Crystal & Symmetry & System & Theory & Remark & Result \\
\hline
Sc3Ir3Co3AlIn2 & Imm2 & - & HSE12s & - & calculated band gap 0.0 eV \\
Sr4Hg3Ga & #25 & - & HSE06 hybrid DFT & without LO-TO splitting & highest zone-center phonon frequency 132 cm-1 \\
NbS on top of β-Ga2O3(010) & - & - & r2SCAN meta-GGA & - & interface energy 0.70 J/m² \\
Pt3Ag5 & #166 & - & PET-OMAD-S (machine-learned potential) & - & lowest optical phonon at the zone centre (negative if imaginary) 80.95 cm⁻¹ \\
InAlS2 & #62 & neutral vacancy on the S sublattice (3-fold site), 32-atom simulation cell, with respect to the elemental phases & HSE06 hybrid DFT & doubtful: it includes the strain energy of another functional's geometry & formation energy 3.9 eV \\
wollastonite-type calcium metagermanate & - & interstitial H, Δμ at the growth limit of lowest defect ΔHf & r2SCAN with HSE06 band edges & - & formation energy with Fermi level at valence band top (charge +1) -2.53 eV; formation energy with Fermi level at valence band top (charge -1) 5.50 eV \\
Ti5Ru4Rh & #123 & - & r2SCAN meta-GGA & - & phonon energy below which half of the resistivity at 77 K lies 15 meV \\
Mg2TeSe & #160 & - & HSE06 hybrid DFT & - & calculated band gap 2.6 eV \\
Mg3PtAg & #63 & - & r2SCAN meta-GGA & - & interband ε2 (0.5 eV) 100; interband ε2 (0.75 eV) 56; interband ε2 (1 eV) 26; interband ε2 (1.25 eV) 14; interband ε2 (1.5 eV) 11; interband ε2 (2 eV) 11 \\
P42/ncm AuI(001) on P63/mmc AgAlO2(10-10) & - & - & r2SCAN+rVV10 & - & work of separation 0.301 J/m²; shortest distance across 3.01 Å; interface dipole -0.171 eV \\
indium orthoniobate (InNbO4) & #12 & - & r2SCAN meta-GGA & - & highest polar longitudinal frequency 990 cm-1 \\
Cu3VTe2Se2 & #35 & - & HSE06 hybrid DFT & - & calculated least direct gap 1.56 eV; calculated band gap with spin-orbit coupling 1.18 eV; calculated least direct gap with spin-orbit coupling 1.56 eV \\
rutile platinic oxide & - & electron carriers & r2SCAN with spin–orbit coupling & The undoped crystal's own electrons and holes change the coefficient by 10 μV/K or more up to 10²¹ per cm³ at 300 K, up to 10²¹ at 600 K and up to 10²¹ at 900 K, and the second set's often at heavier doping and lower temperature too. Those values hang on the overlap, and on giving electrons and holes the same relaxation time. r2SCAN can close a real gap. HSE06 gives these bands a gap of 0.74 eV & Seebeck coefficient at 300 K (doping 1e+18 per cm³) -30 μV/K; Seebeck coefficient at 300 K (doping 1e+19 per cm³) -30 μV/K; Seebeck coefficient at 300 K (doping 1e+20 per cm³) -30 μV/K; Seebeck coefficient at 300 K (doping 1e+21 per cm³) -31 μV/K \\
hafnium(IV) sulfide (HfS2) & #166 & - & HSE06 with spin–orbit coupling & - & undoped carriers of each sign (900 K) 3.6e+15 per cm³ \\
K2TiOs3O12 & #5 & - & r2SCAN meta-GGA & - & formation energy -1.6 eV/atom \\
Cu3As4O6F6 & #197 & - & r2SCAN+U & - & mean Bader charge (Cu) 1.43 e; mean Bader charge (As) 1.93 e; mean Bader charge (O) -1.23 e; mean Bader charge (F) -0.77 e \\